At the TASK level, tetragonal ordered Mg0.4Hg0.6S0.8Se0.2 (I-4m2) shows a harmonic mean of the directional hole effective masses of 0.498 m_0.
According to DFT-r2SCAN, rhombohedral ScBiSbInO6 (R3) (remark: doubtful) has a harmonic mean of the directional hole effective masses of 3.546 m_0 and a mixing energy relative to ScBi2InO6 and ScSb2InO6 in the R3 structure of 11.28 meV atom⁻¹.
According to v2-sregTM, monoclinic LaAuS2 (C2/m) (remark: doubtful) has a harmonic mean of the directional hole effective masses of 1.064 m_0.
At the DFT-PBEsol level, tetragonal CsKSe (P4/nmm) shows a harmonic mean of the directional hole effective masses of 1.482 m_0, a Hill-averaged shear modulus G_H of 6.97 GPa, a VRH-averaged elastic modulus E of 18.25 GPa, an elastic stiffness coefficient c11 of 26.60 GPa and an elastic stiffness coefficient c12 of 6.03 GPa.
According to mBJ, rhombohedral CdGaSbTe (R3m) has a harmonic mean of the directional hole effective masses of 0.143 m_0.
According to optB88-vdW, monoclinic HfPt2Se5Te (Cm) has a harmonic mean of the directional hole effective masses of 0.643 m_0.
At the DFT-r2SCAN level, Sr3Sc4O9 (R3) (on the lattice of Sr3Lu4O9) (remark: doubtful) shows a harmonic mean of the directional hole effective masses of 2.049 m_0.
At the DFT-r2SCAN level, tetragonal Ba4Ge3O10 (I4/mmm) (remark: doubtful) shows a harmonic mean of the directional hole effective masses of 1.388 m_0.
According to r2SCAN+D3(BJ), C4Se6 (P21/c) (at 2 GPa) (remark: doubtful) has a harmonic mean of the directional hole effective masses of 0.702 m_0.
According to MGGAC, tetragonal KAu2P (I-42d) (+1.5% biaxial strain parallel to (001), zero out-of-plane strain) has a harmonic mean of the directional hole effective masses of 0.311 m_0.
At the rVV10+U level, tetragonal Rb2UO4 (I4/mmm) shows a harmonic mean of the directional hole effective masses of 3.570 m_0.
At the MGGAC level, monoclinic ordered Sc2S2Te0.5Se0.5 (C2/m) (remark: doubtful) shows a harmonic mean of the directional hole effective masses of 0.685 m_0.
According to DFT-PBEsol, rhombohedral Ag3NbSeTe3 (R3m) has a harmonic mean of the directional hole effective masses of 0.405 m_0, a Hill-averaged shear modulus G_H of 12.36 GPa, a VRH-averaged elastic modulus E of 31.75 GPa, an elastic stiffness coefficient c11 of 38.92 GPa and an elastic stiffness coefficient c12 of 14.80 GPa.
According to rVV10, monoclinic C6H4BCl3N2S (C2/m) (remark: doubtful) has a harmonic mean of the directional hole effective masses of 2.406 m_0.
At the DFT-PBEsol level, orthorhombic LaInSe3 (Pnma) shows a harmonic mean of the directional hole effective masses of 0.347 m_0, a Hill-averaged shear modulus G_H of 20.76 GPa, a VRH-averaged elastic modulus E of 55.53 GPa, a polycrystalline Poisson's ratio ν (Hill average) of 0.338 and a longitudinal acoustic velocity (polycrystalline average) of 3.663 km s⁻¹.
At the DFT-r2SCAN level, tetragonal Sr2YAgF8 (I4/mmm) (remark: doubtful) shows a harmonic mean of the directional hole effective masses of 7.425 m_0.